First-principles data

* rock-salt HfC [Fm-3m]: r2SCAN+rVV10 cell volume V (Z = 4) 99.28 Å³
* CsK<sub>3</sub>Na<sub>4</sub>Se<sub>2</sub>Te<sub>2</sub> [I4mm, #107]: PET-OMat-S (machine-learned potential) cell volume V 821.7 Å³, number of formula units Z 2
* CaN<sub>4</sub>SrZn<sub>4</sub> [P-3m1, #164]: r²SCAN cell volume V 128.2 Å³, number of formula units Z 1
* CaLaPdCu [Amm2]: GGA-PBEsol cell volume V 188.6 Å³, number of atoms in the cell 8
* La<sub>2</sub>MoO<sub>6</sub> [Ccce, #68]: GGA-PBEsol cell volume V (Z = 4) 526.2 Å³
* GeInTe [R-3m, #166]: r2SCAN+rVV10 cell volume V (hexagonal axes, 18 atoms) 559.9 Å³, volume per atom 31.11 Å³
* RhScBr6 [C2]: r2SCAN+D3(BJ) cell volume V (Z = 2) 448.1 Å³, volume per atom 28.01 Å³
* Hg<sub>2</sub>SSe<sub>4</sub>TeZn<sub>4</sub> [Cm, #8]: PET-MAD-S 1.6 (machine-learned potential) cell volume V (Z = 2) 606.5 Å³